Simulation summary

With HSE06, we obtain for the (010) CaAs2 surface (space group #11) (9.4 Å thick layer) a work function of 4.2 eV. Calculations on a (001) slab of CaB4 (calcium tetraboride) (space group #127) with r2SCAN yield a work function of 2.9 eV. Calculations on the (110) Rb2AgNiF6 surface (space group #225) (11.9 Å thick layer) with PBEsol yield a work function of 5.5 eV. Calculations on the (001) PdAu2Cu2Zn2 surface (space group #12) (12.5 Å thick layer) with HSE06 (remark: doubtful) yield a work function of 4.4 eV. With rev-vdW-DF2, we obtain for the (10-10) hexagonal cobaltous sulfide surface (8.6 Å thick layer) a work function of 5.3 eV. In experiments on CoS (P63/mmc), the work function is 4.21 eV (powder, UPS). Calculations on the (010) surface of Ba3Ga2Ge2 (space group Immm) (10.0 Å film) with HSE06 yield a work function of 2.8 eV. With HSE12s, we obtain for a sheet of ZrTe2 (space group P63mc) (3 layers) (remark: doubtful: the result may have an error that comes from the set-up or the analysis) a work function of 5.0 eV. With LDA, we obtain for the (11-20) NaCrSe2 surface (space group #160) (3.7 Å thick layer) a work function of 4.2 eV. With r2SCAN, we obtain for the (101) SrTiPt2Al surface (space group #119) (Sr termination above Al) a work function of 2.2 eV. Calculations on the (110) Sr2HgGe surface (space group #225) (13.6 Å thick layer) with AM05 yield a work function of 2.1 eV. Calculations on the (001) Ir4Rh3 surface (space group #139) (13.3 Å thick layer) with r2SCAN yield a work function of 5.0 eV. With r2SCAN, we obtain for the (001) Ta9Ir8AuGa2Si7 surface (space group #119) a work function of 4.5 eV. With r2SCAN+rVV10, we obtain for the (110) anti-Th3P4-type La4Sb3 surface (La termination above Sb) a work function of 3.0 eV. With r2SCAN, we obtain for the (100) Sc4Mg3Hf surface (space group #123) (a half-occupied layer of Sc termination above Mg3Hf) a work function of 3.4 eV. Calculations on the (111) Fr2WBr6 surface (space group #225) (18.5 Å thick layer) with BEEF-vdW yield a work function of 4.2 eV. Calculations on the (100) SrScPt2Zn surface (space group #119) (10.4 Å thick layer) with r2SCAN yield a work function of 3.5 eV. With r2SCAN, we obtain for the (112) GdNi2B2 surface (space group #139) a work function of 3.8 eV. Calculations on the (0001) surface of CrTi3S6 (space group R-3) (ending in 3 S over Ti) with r2SCAN yield a work function of 5.6 eV. With r2SCAN, we obtain for the (100) surface of Hf2Ti3Si4 (space group P41212) a work function of 4.2 eV. With r2SCAN, we obtain for the (110) surface of MnBeB3 (space group Pmn21) (no spin) a work function of 4.5 eV. With r2SCAN, we obtain for the (100) surface of NaLi3Ge2 (space group Pnma) (ending in Na over Li) a work function of 1.7 eV. With r2SCAN, we obtain for the (10-10) Zr2PbN surface (space group #194) a work function of 3.3 eV. With r2SCAN, we obtain for the (0001) delafossite AgRhO2 surface (space group #166) (O termination above Rh) a work function of 7.1 eV. Calculations on the (141) Ni7Ge4 surface (space group #44) (NiGe termination above NiGe2) with r2SCAN yield a work function of 4.8 eV.